Simulation summary

ReF7 in P-1 by r2SCAN+rVV10 shifted to the HSE06 gap → refractive index extrapolated to infinite wavelength 1.76, high-frequency relative permittivity 3.11, refractive index at a wavelength of 589 nm 1.80, optical anisotropy Δn in the long-wavelength limit 0.043, birefringence (λ = 589 nm) 0.048, Abbe number 28
ZnNaAsS3 in P2_1/m, #11 by r2SCAN+rVV10 shifted to the HSE06 gap → refractive index extrapolated to infinite wavelength 2.67, high-frequency relative permittivity 7.13, refractive index at a wavelength of 589 nm 3.04, optical anisotropy Δn in the long-wavelength limit 0.453, birefringence (λ = 589 nm) 0.749, direct absorption edge (α = 1 μm⁻¹) 2.18 eV
InZnTlF6 in Imma, #74 by r2SCAN shifted to the HSE06 gap → refractive index extrapolated to infinite wavelength 1.53, high-frequency relative permittivity 2.35, refractive index at a wavelength of 589 nm 1.55, optical anisotropy Δn in the long-wavelength limit 0.007, birefringence (λ = 589 nm) 0.007, Abbe number 52
C12H16Cs2N12O16Zn in C2/m, #12 by r2SCAN+rVV10 shifted to the HSE06 gap → refractive index extrapolated to infinite wavelength 1.66, high-frequency relative permittivity 2.76, refractive index at a wavelength of 589 nm 1.68, optical anisotropy Δn in the long-wavelength limit 0.312, birefringence (λ = 589 nm) 0.333, Abbe number 44
C9H12N4O2S in C2/m by r2SCAN+rVV10 shifted to the HSE06 gap → refractive index extrapolated to infinite wavelength 1.76, high-frequency relative permittivity 3.11, refractive index at a wavelength of 589 nm 1.82, optical anisotropy Δn in the long-wavelength limit 0.416, birefringence (λ = 589 nm) 0.487, Abbe number 19
AmK2Te3O12 in R-3m, #166 by r2SCAN shifted to the HSE06 gap → refractive index extrapolated to infinite wavelength 1.81, high-frequency relative permittivity 3.27, refractive index at a wavelength of 589 nm 1.85, optical anisotropy Δn in the long-wavelength limit 0.086, birefringence (λ = 589 nm) 0.108, Abbe number 24
Gd2W3O12 in C2/c by r2SCAN shifted to the HSE06 gap → refractive index extrapolated to infinite wavelength 2.03, high-frequency relative permittivity 4.12, refractive index at a wavelength of 589 nm 2.07, optical anisotropy Δn in the long-wavelength limit 0.063, birefringence (λ = 589 nm) 0.069, Abbe number 34
LuNaK2F6 in Fm-3m, #225 by r2SCAN shifted to the HSE06 gap → refractive index extrapolated to infinite wavelength 1.40, high-frequency relative permittivity 1.96, refractive index at a wavelength of 589 nm 1.41, Abbe number 110, direct absorption edge (α = 1 μm⁻¹) 8.53 eV, calculated absorption onset relative to the band gap 0.13 eV